DFT results

hexagonal Ga3Fe2Ti3 (No. 189) | r2SCAN | C_abs/V of a small sphere in water (400–700 nm): 13 μm²/μm³ | C_abs/V of a small sphere in water (700–1350 nm): 3.9 μm²/μm³
rhombohedral ordered Cd0.8Zn0.2S (No. 160) | r2SCAN (remark: no self-trapped carrier was found) | STH binding energy: 0.00 eV
rhombohedral NiCo2Nb (No. 166) | r2SCAN | Ni quadrupolar coupling constant CQ (absolute value): 9.92 MHz | frequency of the uppermost Ni NQR line: 5.32 MHz
monoclinic SiB5C (No. 8) | HSE06 | computed smallest direct band-gap energy Eg,dir: 3.63 eV
tetragonal Ta6VTi (No. 123) | HISS+SOC | density of states N(E) averaged over approximately EF ± 0.2 eV: 1.148 states/eV per atom
monoclinic aluminum orthoniobate (AlNbO4) (No. 13) | PBEsol | lowest optical-branch frequency at the BZ center (negative for an imaginary mode): 152.5 cm-1 | average high-frequency dielectric constant: 5.051 | zero-frequency electronic refractive index (directional average): 2.247
Y2RuGa2 (C2/m) | r2SCAN | EFG Vzz (Ru): -4.50 ×10²¹ V/m² | asymmetry parameter of the electric field gradient at Ru: 0.91 | Ru quadrupolar coupling constant CQ (absolute value): 50.0 MHz | frequency of the uppermost Ru NQR line: 13.4 MHz
monolayer phosphorene on Y(0001) | r2SCAN+rVV10 with HSE06 band edges (remark: the sheet didn't stay whole; this method failed a lab check: a barrier's change between two contacts, against spectra) | n-type Schottky barrier: 0.744 eV | p-type Schottky barrier: 0.773 eV
tetragonal AlNi12Zr3 (No. 123) | r2SCAN | EFG Vzz (Al): -0.25 ×10²¹ V/m² | asymmetry parameter of the electric field gradient at Al: 0.00 | Al quadrupolar coupling constant CQ (absolute value): 0.903 MHz | frequency of the uppermost Al NQR line: 0.271 MHz
Cs2AgGeBr5Cl (I4mm) | PBEsol | bulk modulus B0: 31 GPa
NiTiTeO6 (P-31c), at 300 K | r2SCAN+U | phonon thermal conductivity: 7.7 W m⁻¹ K⁻¹ | lattice contribution to thermal conductivity in the isotopically pure limit: 7.8 W m⁻¹ K⁻¹ | lattice thermal conductivity at a grain size of 100 nm: 5.0 W m⁻¹ K⁻¹ | lattice heat diffusivity: 2.8 mm²/s | heat capacity at constant volume (Cv): 2.75 MJ/(m³ K) | anharmonic phonon linewidth as a percentage of phonon frequency (weighted by heat capacity): 1.8
monoclinic Cd3Se2S (No. 9), (13-3)-oriented surface | r2SCAN+rVV10 | surface energy σ: 0.5 J/m2
monoclinic Mo3WVNb (No. 11) | r2SCAN | intensity reflection coefficient at 450 nm: 58 % | intensity reflection coefficient at 550 nm: 59 % | intensity reflection coefficient at 633 nm: 60 % | intensity reflection coefficient at 650 nm: 61 %
TlIrCl6 (R-3m) | r2SCAN+rVV10 | DOS-weighted average of E − E_VBM over occupied Cl 3p states: -2.98 eV
monoclinic Nb2Te3 (No. 12), temp. 600 K | r2SCAN+rVV10 | third-order anharmonic force in classically sampled thermal configurations as a percent of the harmonic force: 23 | percentage of the inverse lifetime of heat-carrying phonons due to four-phonon collisions: 9 | percentage contribution of tunneling to thermal conductivity: 13
CaY2S4 (Pnma) | HSE06 | computed band gap: 2.7 eV